NdPt4In (F-43m, No. 216) | r2SCAN | optical absorption per unit volume of a small spherical particle in water between 400 and 700 nm 13 μm²/μm³ | optical absorption per unit volume of a small spherical particle in water between 700 and 1350 nm 4.5 μm²/μm³
Rh3Te2 (Ibam, No. 72) | r2SCAN | optical absorption per unit volume of a small spherical particle in water between 400 and 700 nm 13 μm²/μm³ | optical absorption per unit volume of a small spherical particle in water between 700 and 1350 nm 4.6 μm²/μm³
Zr4PtC2 (Cmcm, No. 63) | r2SCAN | optical absorption per unit volume of a small spherical particle in water between 400 and 700 nm 17 μm²/μm³ | optical absorption per unit volume of a small spherical particle in water between 700 and 1350 nm 5.7 μm²/μm³
Ag (Fm-3m) | r2SCAN | optical absorption per unit volume of a small spherical particle in water between 400 and 700 nm 69 μm²/μm³ | optical absorption per unit volume of a small spherical particle in water between 700 and 1350 nm 0.37 μm²/μm³
Y5Ru4Ga (P4/mmm) | r2SCAN | optical absorption per unit volume of a small spherical particle in water between 400 and 700 nm 17 μm²/μm³ | optical absorption per unit volume of a small spherical particle in water between 700 and 1350 nm 7.8 μm²/μm³
ScPdAl3 (Pnma, No. 62) | r2SCAN | optical absorption per unit volume of a small spherical particle in water between 400 and 700 nm 15 μm²/μm³ | optical absorption per unit volume of a small spherical particle in water between 700 and 1350 nm 5.7 μm²/μm³
MnGeAsO (P4/nmm, No. 129) | r2SCAN+rVV10 | optical absorption per unit volume of a small spherical particle in water between 400 and 700 nm 12 μm²/μm³ | optical absorption per unit volume of a small spherical particle in water between 700 and 1350 nm 9.8 μm²/μm³
PdAuGa4 (P4/mmm, No. 123) | r2SCAN | optical absorption per unit volume of a small spherical particle in water between 400 and 700 nm 14 μm²/μm³ | optical absorption per unit volume of a small spherical particle in water between 700 and 1350 nm 2.8 μm²/μm³